Computed values

Al7Ni2Y3 (R-3m, rhombohedral) was studied in r2SCAN meta-GGA, where its resistivity–mean free path product along the worst axis equals 24.9 ×10⁻¹⁶ Ω m².